Calculated properties

Crystal; Symmetry; Case; Method; Result
Tl2MgP2; P63/mmc; -; PET-OMAD-S (machine-learned potential); "Voigt–Reuss–Hill shear modulus 18.75 GPa; aggregate Young's modulus Y (VRH) 49.87 GPa; C11 81.81 GPa; C12 31.53 GPa; C13 29.48 GPa; C33 94.86 GPa"
In2Al3N2Sb3; Cm; -; PET-OMat-S (machine-learned potential); lowest optical phonon frequency at Γ (imaginary shown as negative) 56.61 1/cm
BaPtB2O6; R-3; -; r²SCAN; "Ba-projected ⟨ω_ph⟩ 98 1/cm; Pt-projected ⟨ω_ph⟩ 200 1/cm; B-projected ⟨ω_ph⟩ 884 1/cm; O-projected ⟨ω_ph⟩ 516 1/cm"
EuRu4Sb12; Im-3; 121Sb Mössbauer spectrum; r²SCAN; "Sb isomer shift relative to InSb -0.32 mm/s; Sb quadrupole coupling constant 8.09 mm/s; electric field gradient (EFG) V_zz at antimony nuclei -18.4 ×10²¹ V/m²; asymmetry parameter of the electric field gradient at Sb 0.45"